{"formula": "orthorhombic barium gold germanide Ba2Au5Ge", "sg": "Imm2", "xc": "DFT-r2SCAN", "absorptive part of the interband relative permittivity at 3 eV": 9.9, "absorptive part of the interband relative permittivity at 5 eV": 5.3}
{"formula": "K2RbBiF6", "sg": "R3", "case": "+2% biaxial strain in the (11-20) plane", "xc": "r2SCAN+D3(BJ)-ATM", "average ε∞": 2.092, "orientationally averaged refractive index in the long-wavelength limit": 1.446}
{"formula": "cubic cadmium chromium iridium selenide Cd2Cr3IrSe8", "sg": "P4_332", "xc": "DFT-HSE06", "calculated minimum direct energy gap [eV]": 1.41}
{"formula": "monoclinic Ag2Cs3LiS2Te(0 0 1) surface", "sg": "P2_1/m", "xc": "r2SCAN+rVV10", "CBM depth below vacuum (semi-local functional) [eV]": -0.20, "semilocal ionisation potential IP = E_vac − EV [eV]": 1.44}